Simulation summary

* Ni6InAs (P4/mmm): r2SCAN meta-GGA elastic constant (C11) 254 GPa, elastic constant (C12) 161 GPa, elastic constant (C13) 156 GPa, elastic constant (C33) 263 GPa, elastic constant (C44) 96.3 GPa, elastic constant (C66) 98.1 GPa
* chrome carbide (Cr3C2) (Cmcm): r2SCAN meta-GGA plasma frequency 2.83 eV, rms Fermi velocity 2.67 ×10⁵ m/s, resistivity times mean free path 17.3 ×10⁻¹⁶ Ω m², lowest plasma frequency 1.31 eV, highest plasma frequency 3.71 eV, resistivity times mean free path along best axis 10.4 ×10⁻¹⁶ Ω m²
* As1 Cu3 Se2 Te2 (C2): GGA-PBEsol bulk modulus 66 GPa
* B1 F2 K1 O1 (P2_1/c), V_O, Wyckoff position 4e at (0.14, 0.24, 0.63): r2SCAN with HSE06 band edges (remark: further charges may be stable) emission width at 300 K (electron capture at charge +2) 1.05 eV
* actinium bromide (AcBr3) (P6_3/m), electrons as charge carriers: HSE06 with spin–orbit coupling highest power factor over relaxation time (300 K) 3.4 ×10¹⁰ W/(m K² s), highest power factor over relaxation time (600 K) 8.6 ×10¹⁰ W/(m K² s), highest power factor over relaxation time (900 K) 14 ×10¹⁰ W/(m K² s)
* Cu6 Mn1 Se8 Ta1 (F-43m): HSE06 hybrid DFT calculated band gap 0.6 eV
* Ag3 As2 K3 (R-3m): HSE06 with spin–orbit coupling undoped conductivity over relaxation time (900 K) 0.00042 ×10¹⁸ per Ω m s
* Ca1 In5 Ir1 (P4/mmm): r2SCAN meta-GGA field gradient Vzz (Ca) 0.35 ×10²¹ V/m², field gradient's asymmetry (Ca) 0.00, quadrupole coupling size (Ca) 0.342 MHz, highest NQR line (Ca) 0.073 MHz
* Sc3AlO6 (R-3), (21-34) surface, ending in ScO over ScO2: r2SCAN meta-GGA filled surface states above valence top 0.75 eV, empty surface states below conduction bottom 0.60 eV, tensile surface stress averaged over directions 0.6 N/m
* S2 Te2 Y3 (C2/m): OFR2 volume 29 Å³/atom
* Fr1 Mn1 Se2 (C2/c): r2SCAN+rVV10 volume 33 Å³/atom
* Ba2 Bi1 O5 Sb1 (P2_1): r2SCAN meta-GGA (remark: doubtful) hole mass (harmonic mean over directions) 2.275 m_e